Computed values

| Crystal | Symmetry | System | Functional | Isochoric heat capacity [MJ/(m³ K)] |
|---|---|---|---|---|
| Mg₂(PO₄)(OH) (magnesium hydroxyphosphate) | Pnma, orthorhombic | evaluated at temperature T = 300 K | r2SCAN meta-GGA | 2.52 |
| K₂CdP₂O₇ | C2/c, monoclinic | evaluated at temperature T = 300 K | r2SCAN meta-GGA | 2.12 |
| Dy2Co(SO4)2(TeO3)2 | P-1 | at 300 K | r²SCAN+U | 2.16 |
| monazite-type lanthanum chromate(V) | - | evaluated at temperature T = 300 K | r²SCAN+U | 2.31 |